Calculated properties

| Compound | Space group | Functional | Result |
|---|---|---|---|
| tetragonal Mg2CrIr5B2 | #127 | DFT-r2SCAN | cell volume V (20 atoms) 258.8 Å³ |
| tetragonal YLu2Au3 | #123 | PET-OMAD-S (machine-learned potential) | volume of the conventional unit cell 129.5 Å³; number of formula units Z 1 |
| wurtzite zinc monoselenide | - | r²SCAN+D4 | conventional cell volume 89.98 Å³; number of atoms in the cell 4; volume per atom 22.50 Å³ |
| orthorhombic HfZrTa2N2 | #74 | DFT-HSE06 | conventional cell volume (24 atoms) 341.6 Å³ |